Calculated properties

We ran r2SCAN on TlBSe3 (Cc, no. 9) (remark: signs depend on the cell's orientation) and found that its electrons' part of the Pockels coefficient (r62) is -0.83 pm/V, its electrons' part of the Pockels coefficient (r51) is 1.82 pm/V, its electrons' part of the Pockels coefficient (r13) is 2.31 pm/V, its electrons' part of the Pockels coefficient (r33) is -3.62 pm/V, its electrons' part of the Pockels coefficient (r31) is -0.31 pm/V and its electrons' part of the Pockels coefficient (r11) is -1.68 pm/V.
We ran r2SCAN on hexagonal TbInO3 (P6_3cm, no. 185) (remark: signs depend on the cell's orientation) and found that its electrons' part of the Pockels coefficient (r33) is -0.13 pm/V, its electrons' part of the Pockels coefficient (r51) is 0.19 pm/V and its electrons' part of the Pockels coefficient (r13) is 0.19 pm/V.
When Ba2LaAlS5 (Cmc21) is calculated with r²SCAN and r²SCAN+rVV10 (remark: signs depend on the cell's orientation), the electrons' part of the Pockels coefficient (r23) is -0.68 pm/V, the electrons' part of the Pockels coefficient (r42) is -0.70 pm/V, the electrons' part of the Pockels coefficient (r33) is -0.53 pm/V, the electrons' part of the Pockels coefficient (r13) is 0.36 pm/V and the electrons' part of the Pockels coefficient (r51) is 0.39 pm/V.
We ran r2SCAN on KBa2P5O15 (Pc, no. 7) (remark: signs depend on the cell's orientation) and found that its electrons' part of the Pockels coefficient (r11) is -0.26 pm/V, its electrons' part of the Pockels coefficient (r13) is -0.19 pm/V, its electrons' part of the Pockels coefficient (r23) is -0.14 pm/V, its electrons' part of the Pockels coefficient (r53) is 0.06 pm/V, its electrons' part of the Pockels coefficient (r33) is 0.45 pm/V and its electrons' part of the Pockels coefficient (r42) is -0.14 pm/V.